Simulation summary

formula	space group	method	result
In₂MoO₆	P321, trigonal	r²SCANh	unit cell volume (Z = 3) 326.4 Å³; volume per atom 12.09 Å³
tetragonal TlInTe2	I4/mcm	r²SCAN+rVV10	unit cell volume 524.6 Å³; number of formula units Z 4